Simulation summary

1. SrPoF6 [R-3]: PBEsol net magnetic moment 0.00 μB/formula unit